First-principles data

According to r2SCAN meta-GGA, MgRhSi2 (space group #63) has a bare conduction-electron plasma energy Ep of 4.80 eV, a lowest bare plasma energy over all polarisations of 3.84 eV, a ħω of the lowest plasmon of 19.00 eV, a solar absorptance at zero transmittance of 48 %, a daylight transmission at 10 nm thickness of 24 % and a spectral width of the indefinite-permittivity range of 0.00 eV.
At the r2SCAN meta-GGA level, Cu5Mg (space group #65) shows a bare conduction-electron plasma energy Ep of 8.37 eV, a lowest bare plasma energy over all polarisations of 8.05 eV, a ħω of the lowest plasmon of 9.87 eV, a localized surface plasmon resonance quality factor −ε1/ε2 at 633 nm of 2.8, a solar absorptance at zero transmittance of 19 % and a daylight transmission at 10 nm thickness of 48 %.
At the r2SCAN meta-GGA level, Chevrel LiMo6Se8 shows a bare conduction-electron plasma energy Ep of 1.42 eV, a lowest bare plasma energy over all polarisations of 1.24 eV, a ħω of the lowest plasmon of 21.76 eV, a solar absorptance at zero transmittance of 63 %, a daylight transmission at 10 nm thickness of 33 % and a spectral width of the indefinite-permittivity range of 0.00 eV.
According to r2SCAN meta-GGA, Au6PtSc2 (space group #12) has a bare conduction-electron plasma energy Ep of 4.42 eV, a lowest bare plasma energy over all polarisations of 4.00 eV, a ħω of the lowest plasmon of 10.85 eV, a solar absorptance at zero transmittance of 43 %, a daylight transmission at 10 nm thickness of 25 % and a spectral width of the indefinite-permittivity range of 0.00 eV.
At the r2SCAN+rVV10 level, La2GaSb4 (space group P-4m2) shows a bare conduction-electron plasma energy Ep of 4.13 eV, a lowest bare plasma energy over all polarisations of 1.28 eV, a ħω of the lowest plasmon of 14.29 eV, a solar absorptance at zero transmittance of 49 %, a daylight transmission at 10 nm thickness of 25 % and a spectral width of the indefinite-permittivity range of 0.28 eV.
At the r2SCAN meta-GGA level, AgGe2Y (space group #11) shows a bare conduction-electron plasma energy Ep of 2.78 eV, a lowest bare plasma energy over all polarisations of 2.61 eV, a ħω of the lowest plasmon of 14.42 eV, a solar absorptance at zero transmittance of 43 %, a daylight transmission at 10 nm thickness of 18 % and a spectral width of the indefinite-permittivity range of 0.00 eV.
At the r2SCAN meta-GGA level, Au10Pt2Sr (space group #69) shows a bare conduction-electron plasma energy Ep of 4.62 eV, a lowest bare plasma energy over all polarisations of 3.92 eV, a localized surface plasmon resonance quality factor −ε1/ε2 at 633 nm of 0.33, a solar absorptance at zero transmittance of 38 %, a daylight transmission at 10 nm thickness of 28 % and a spectral width of the indefinite-permittivity range of 0.00 eV.
At the r2SCAN meta-GGA level, Co4Fe3Rh (space group #123) shows a bare conduction-electron plasma energy Ep of 6.00 eV, a lowest bare plasma energy over all polarisations of 5.93 eV, a ħω of the lowest plasmon of 14.98 eV, a localized surface plasmon resonance quality factor −ε1/ε2 at 633 nm of 0.17, a solar absorptance at zero transmittance of 35 % and a daylight transmission at 10 nm thickness of 21 %.
According to r2SCAN meta-GGA, FeMnN2 (space group #160) has a bare conduction-electron plasma energy Ep of 2.75 eV, a ħω of the lowest plasmon of 20.34 eV, a solar absorptance at zero transmittance of 51 %, a daylight transmission at 10 nm thickness of 32 % and an average interband dielectric loss factor ε″ over the 800–2500 nm band of 26.
According to r2SCAN meta-GGA, AuMg3Zn2 (space group #123) has a bare conduction-electron plasma energy Ep of 8.03 eV, a lowest bare plasma energy over all polarisations of 7.47 eV, a ħω of the lowest plasmon of 10.77 eV, a localized surface plasmon resonance quality factor −ε1/ε2 at 633 nm of 2.4, a solar absorptance at zero transmittance of 13 % and a daylight transmission at 10 nm thickness of 21 %.
According to r2SCAN meta-GGA, CaGa2NiRu (space group #119) has a bare conduction-electron plasma energy Ep of 2.77 eV, a lowest bare plasma energy over all polarisations of 1.27 eV, a ħω of the lowest plasmon of 14.05 eV, a localized surface plasmon resonance quality factor −ε1/ε2 at 633 nm of 0.27, a solar absorptance at zero transmittance of 43 % and a daylight transmission at 10 nm thickness of 29 %.
At the r2SCAN meta-GGA level, CuIn5LaNi (space group #44) shows a bare conduction-electron plasma energy Ep of 4.17 eV, a lowest bare plasma energy over all polarisations of 3.65 eV, a ħω of the lowest plasmon of 11.92 eV, a localized surface plasmon resonance quality factor −ε1/ε2 at 633 nm of 0.18, a solar absorptance at zero transmittance of 37 % and a daylight transmission at 10 nm thickness of 18 %.
According to r2SCAN+rVV10, CoPd2Se6 (space group #12) has a bare conduction-electron plasma energy Ep of 2.54 eV, a lowest bare plasma energy over all polarisations of 1.51 eV, a ħω of the lowest plasmon of 20.18 eV, a solar absorptance at zero transmittance of 48 %, a daylight transmission at 10 nm thickness of 23 % and a spectral width of the indefinite-permittivity range of 0.00 eV.
At the r2SCAN meta-GGA level, Sc5Sb4S (space group I4/mmm) shows a bare conduction-electron plasma energy Ep of 2.75 eV, a lowest bare plasma energy over all polarisations of 1.97 eV, a ħω of the lowest plasmon of 16.09 eV, a solar absorptance at zero transmittance of 57 %, a daylight transmission at 10 nm thickness of 31 % and a spectral width of the indefinite-permittivity range of 0.00 eV.
According to r2SCAN meta-GGA, ordered Sr0.5Ca0.5Pd (space group #123) has a bare conduction-electron plasma energy Ep of 3.65 eV, a lowest bare plasma energy over all polarisations of 3.53 eV, a ħω of the lowest plasmon of 9.73 eV, a localized surface plasmon resonance quality factor −ε1/ε2 at 633 nm of 0.92, a solar absorptance at zero transmittance of 37 % and a daylight transmission at 10 nm thickness of 42 %.
At the r2SCAN meta-GGA level, AlC4Ti8 (space group #87) shows a bare conduction-electron plasma energy Ep of 2.70 eV, a lowest bare plasma energy over all polarisations of 2.04 eV, a ħω of the lowest plasmon of 15.88 eV, a solar absorptance at zero transmittance of 50 %, a daylight transmission at 10 nm thickness of 28 % and a spectral width of the indefinite-permittivity range of 0.00 eV.